Simulation summary

| Crystal | Symmetry | Method | Result |
|---|---|---|---|
| Hf3ScAs2 | P-4m2 | DFT-LDA | unit-cell volume 107.6 Å³; number of formula units Z 1 |
| CdPb5Te6 | No. 12 | GFN1-xTB (tight binding) | unit cell volume 722.1 Å³; number of formula units Z 2 |
| CuCo2Ni3 | No. 164 | PET-OMat-S (machine-learned potential) | unit cell volume (6 atoms) 66.42 Å³ |
| Ir2Mg2Si | No. 127 | r2SCAN meta-GGA | cell volume (Z = 2) 162.3 Å³ |
| AlBO3 | No. 15 | r2SCAN meta-GGA | volume of the unit cell (Z = 8) 299.6 Å³ |
| montroydite (HgO) | No. 62 | rVV10 | unit-cell volume 136.5 Å³; number of formula units Z 4; volume per atom 17.07 Å³ |
| Nb2SrO6 | No. 162 | vdW-DF-cx | volume of the unit cell 129.3 Å³; number of formula units Z 1 |
| Ir2Er6BaPo2 | No. 44 | r2SCAN meta-GGA | unit-cell volume (22 atoms) 627.2 Å³; volume per atom 28.51 Å³ |
| D022 Al3Ta | - | BLYP | unit cell volume 131.6 Å³; number of formula units Z 2 |
| Mg2KCs2Br7 | No. 139 | r2SCAN+rVV10 | unit cell volume 789.1 Å³; number of atoms in the cell 24; volume per atom 32.88 Å³ |
| PtTa5 | No. 65 | MACE-MPA-0 (machine-learned potential) | conventional cell volume (Z = 2) 213.7 Å³ |
| Ru2Sc3Mg | No. 123 | vdW-DF-cx | conventional cell volume (6 atoms) 111.3 Å³; volume per atom 18.55 Å³ |